| Compound | Space group | Method | Result |
|---|---|---|---|
| HfPdGa | P-6m2 | DFT (r2SCAN) | cell volume V (Z = 1) 50.94 Å³ |
| Ba3Pd2Cu2 | C2/m | DFT (r2SCAN) | cell volume V (Z = 2) 396.6 Å³ |
| ZnHfO3 | R-3c | PBE0 | cell volume V (hexagonal axes) 355.5 Å³; number of atoms in the cell 30 |
| K2BeSnTe4 | I-42m | PBE0 | cell volume V (16 atoms) 523.4 Å³; volume per atom 32.71 Å³ |